trigonal LaAlSi2 (space group P-3m1, #164) was studied in HSE06, where its formation energy from the elements equals -0.57 eV per atom.
monoclinic K2CeSc2S6 (space group C2/m, #12) was studied in r²SCAN+rVV10, where its formation energy from the elements equals -2.03 eV per atom.
Within r2SCAN, triclinic Sn17Ge2 (space group P1, #1) is found to have a formation energy from the elements of 0.15 eV per atom.
tetragonal ordered AlSb0.5P0.5 (space group P-4m2, #115) was studied in r²SCAN+rVV10, where its formation energy from the elements equals -0.41 eV per atom.